First-principles data

formula & symmetry & case & functional & remark & result \\
\hline
RhAsTe & P213 & electrons & HSE06 + spin-orbit coupling & - & peak thermoelectric power factor per relaxation time at room temperature for a thermopower magnitude of 100 μV/K or more 23 ×10¹⁰ W/(m K² s) \\
SrCrSeO6 & C2 & - & r²SCAN & - & slope of Eg versus pressure -2.4 meV/GPa; calculated change in band gap per unit volumetric strain 0.26 eV; calculated volume deformation potential of the minimum direct band gap 0.28 eV; logarithmic volume derivative of the magnetic moment 0.25; bulk modulus (K) 106 GPa \\
orthorhombic Nb5WMo6 & Immm, #71 & - & r²SCAN & - & Nb–Mo nearest-neighbor distance 2.76 angstrom; W–Mo nearest-neighbor distance 2.76 angstrom \\
tetragonal La4NiBi2(310) surface & I-42d, #122 & spin-restricted & GGA-PBEsol & - & surface energy 0.78 J/m^2 \\
monoclinic gallium trichloride & C2/m, #12 & - & HSEsol & - & calculated electronic band gap 5.74 eV \\
orthorhombic MgCu8Zn2 & Immm, #71 & - & r²SCAN & - & Cu 3d electron count per atom (filled states) 9.8; band center ε_3d − EF of occupied Cu states -3.15 eV; Zn 3d electron count per atom (filled states) 10; band center ε_3d − EF of occupied Zn states -7.65 eV \\
Ce3Sb2N2 & C2/m & - & r²SCAN & - & Sb 5p electron count per atom (filled states) 3.5; normalized first moment of the occupied Sb 5p projected density of states about the VBM -1.80 eV; N 2p electron count per atom (filled states) 3.7; normalized first moment of the occupied N 2p projected density of states about the VBM -2.97 eV \\
orthorhombic germanium disulfide & - & point defect Sb(Ge), at (0.12, 0.11, 0.27) on the 16b Wyckoff position & HSE & - & (+1/0) thermodynamic transition level above the valence band edge 1.82 eV; (+1/0) thermodynamic transition level below the conduction band edge 1.70 eV; (0/-1) thermodynamic transition level above the valence band edge 2.15 eV; (0/-1) thermodynamic transition level below the conduction band edge 1.37 eV \\
triclinic TlAgPbAs2S5 & P-1, #2 & - & r2SCAN+rVV10 & - & ΔHf -0.35 eV/atom \\
tetragonal LaMg2Ge2 & P4/mmm, #123 & - & r²SCAN & - & real part of the dielectric constant at a wavelength of 633 nm 3.0; optical dielectric constant (imaginary part, 633 nm) 25 \\
rhombohedral Fe7Co8Sn & R-3m, #166 & - & r²SCAN & - & magnetic moment per atom 2.20 μ_B/atom \\
trigonal Sc3TaFe8 & P3m1, #156 & - & r²SCAN & - & shortest Fe–Fe distance 2.45 angstrom; Ta–Fe nearest-neighbor distance 2.86 angstrom; Sc–Fe nearest-neighbor distance 2.87 angstrom \\
monoclinic LiOsO2F2 & P21/c, #14 & - & r²SCAN & - & cohesion energy calculated with SO coupling 4.80 eV/atom \\
rhombohedral calcium orthovanadate & R-3m, #166 & hole carriers & HSE06 + spin-orbit coupling & - & (S²σ/τ)_max at room temperature 12 ×10¹⁰ W/(m K² s); (S²σ/τ)_max at T = 600 K 33 ×10¹⁰ W/(m K² s); (S²σ/τ)_max at T = 900 K 44 ×10¹⁰ W/(m K² s) \\
monoclinic Ti3Ni2Si4 & C2/m, #12 & - & r²SCAN & - & real part of the dielectric constant at a wavelength of 633 nm 3.0; optical dielectric constant (imaginary part, 633 nm) 19 \\
rhombohedral Rb2K2ZnP2 & R-3m, #166 & - & r2SCAN+rVV10 & - & E_hull 1 meV per atom; cohesive energy Ec 2.26 eV/atom; theoretical density 2.51 g/cc \\
monoclinic Tl5USe5 & C2/m, #12 & - & r2SCAN+rVV10 & - & mean Bader effective charge QB of Tl 0.51 e; mean Bader effective charge QB of U 1.96 e; mean Bader effective charge QB of Se -0.91 e \\
cubic Sr2NiTaO6 & Fm-3m, #225 & ferromagnetic (001) planes stacked antiferromagnetically & r²SCAN & - & cell volume per atom 12.1 A^3/atom \\
tetragonal Sr3PbS4 & P4/mmm, #123 & - & PET-OMat-S+D3(BJ) (machine-learned potential) & without LO-TO splitting & highest optical phonon frequency at Γ 240 cm^-1 \\
tetragonal LaNiRhGe2 & I-4m2, #119 & - & r²SCAN & - & lanthanum electric field gradient (Vzz) -3.12 ×10²¹ V/m²; (Vxx − Vyy)/Vzz at the La site 0.00; magnitude of CQ(La) 15.6 MHz; highest zero-field quadrupole resonance frequency of the La nuclei 3.33 MHz; nickel electric field gradient (Vzz) -4.39 ×10²¹ V/m²; (Vxx − Vyy)/Vzz at the Ni site 0.00 \\
cubic CaYRhPt & F-43m, #216 & - & r²SCAN & - & absorption cross section per unit volume of a small sphere in water from 400 to 700 nm 32 μm²/μm³; absorption cross section per unit volume of a small sphere in water from 700 to 1350 nm 4.4 μm²/μm³ \\
Ca3Ga2P4 & C2/c & - & r²SCAN & - & √⟨u_a²⟩ of P at 298 K 0.087 angstrom; RMS atomic displacement (P, b axis, 298 K) 0.082 angstrom; P c-axis RMS displacement at 298 K 0.100 angstrom \\
trigonal magnesium orthogermanate & P-3m1, #164 & - & GGA-PBEsol & - & static dielectric constant κ 8.4 \\
MgHgSe2 & Cm & - & r2SCAN+rVV10 & - & conduction-band density-of-states effective mass 0.13 m₀; effective density of states at the conduction band edge at room temperature 1.2e+18 cm^-3; energy difference between the first and second conduction bands 1.31 eV; hole effective mass mp* 0.69 m₀; valence band DOS mass 1.1 m₀; NV (300 K) 3e+19 cm^-3 \\
η-TiNi3 & P63/mmc & - & r²SCAN & - & reflectance at 450 nm 69 %; reflectance at 550 nm 67 %; reflectance at 633 nm 65 %; reflectance at 650 nm 64 % \\
monoclinic K2CuAsCl6 & C2, #5 & - & r2SCAN+rVV10 & - & electron effective mass m* 0.53 m₀ \\
monoclinic HfSTe & P2/m, #10 & 2D slab, number of layers: 2 & r2SCAN+rVV10 & - & cleavage energy 0.32 J/m^2 \\
Ca2Sc2Si2O & I4/mmm & holes & r2SCAN + spin-orbit coupling & The undoped crystal's own electrons and holes change the coefficient by 10 μV/K or more up to 10²⁰ per cm³ at 300 K, up to 10²⁰ at 600 K and up to 10²¹ at 900 K, and the second set's often at heavier doping and lower temperature too. Those values, of which some even have their sign reversed, hang on the overlap, and on giving electrons and holes the same relaxation time. r2SCAN can close a real gap & Seebeck coefficient at room temperature and a carrier concentration of 1e+18 cm⁻³ -20 μV/K; Seebeck coefficient at room temperature and a carrier concentration of 1e+19 cm⁻³ -20 μV/K; Seebeck coefficient at room temperature and a carrier concentration of 1e+20 cm⁻³ -13 μV/K; Seebeck coefficient at room temperature and a carrier concentration of 1e+21 cm⁻³ 16 μV/K \\
hexagonal Sr3(BO3)As & P63/mmc, #194 & calculated at 300 K & r²SCAN & - & third- to second-order force ratio F3/F2 in percent at classical thermal displacements 14; 100 × τ_4ph⁻¹/τ_total⁻¹ for heat-carrying modes 8; percentage of lattice thermal conductivity from wave-like tunnelling 5 \\
cubic NbLiCu4 & F-43m, #216 & - & PET-OMat-S (machine-learned potential) & without LO-TO splitting & highest optical phonon frequency at Γ 354 cm^-1 \\
cubic TlCu3Co4O12 & Im-3, #204 & - & HSE & - & calculated smallest valence-to-conduction band separation at the same k-point 1.95 eV; calculated band gap with SOC 1.92 eV; calculated direct band gap with SOC 1.92 eV \\
orthorhombic Y5Al2Se2 & Cmce, #64 & - & r²SCAN & - & g(EF) 0.61 per eV per atom \\